Simulation summary

[DFT-r2SCAN] Sr₂NiCu (space group #160), V_Sr⁰ (site 2 of 2), 28-site supercell: mean radial displacement of the defect's first coordination shell (positive outward) = 0.010 Å, largest displacement magnitude among host-lattice atoms = 0.070 Å
[DFT-r2SCAN] Pt₂Ag₃ (space group #10), V_Ag⁰ (site 2 of 3), 30-site supercell: mean radial displacement of the defect's first coordination shell (positive outward) = -0.052 Å, largest displacement magnitude among host-lattice atoms = 0.220 Å
[DFT-r2SCAN] SrAuBi (space group #216), Bi_Au⁰, 24-site supercell: mean radial displacement of the defect's first coordination shell (positive outward) = 0.179 Å, largest displacement magnitude among host-lattice atoms = 0.213 Å